DFT results

We ran r²SCAN+rVV10 on Hf$_{3}$VSe$_{8}$ (R$\bar{3}$m) and found that its net magnetisation is 1.12 μB per formula unit.
We ran r²SCAN+rVV10 on Co$_{2}$TeO$_{6}$ (P$\bar{3}$1m) and found that its net magnetisation is 0.00 μB per formula unit.
When Be$_{12}$GeB$_{6}$ (P1) is calculated with r²SCAN, the net magnetisation is 0.00 μB per formula unit.
When Pd2Pt4Au3 (Immm) is calculated with r²SCAN (remark: the magnetic order is undecided), the net magnetisation is 0.79 μB per formula unit.
When SrB$_{2}$S$_{4}$ (P2$_{1}$/c) is calculated with HSE, the net magnetisation is 0.00 μB per formula unit.
When SrGaSn (P3m1) is calculated with r²SCAN, the net magnetisation is 0.00 μB per formula unit.
When manganese carbodiimide (R$\bar{3}$m) is calculated with WC, the net magnetisation is 0.00 μB per formula unit.
We ran HSE on Fe3Pt2Pd (P4/mmm) (remark: another spin order may be lower) and found that its net magnetisation is 10.86 μB per formula unit.
When Tl$_{2}$MnCrF$_{6}$ (I4/mmm) is calculated with r²SCAN+U, the net magnetisation is 0.00 μB per formula unit.
When IrPtSi (Pnma) is calculated with r²SCAN, the net magnetisation is 0.00 μB per formula unit.
When RbCrF4 (P4/mmm) is calculated with r²SCAN+rVV10, the net magnetisation is 0.00 μB per formula unit.
We ran r²SCAN on Li$_{2}$GeS$_{2}$ (P2$_{1}$/m) and found that its net magnetisation is 0.00 μB per formula unit.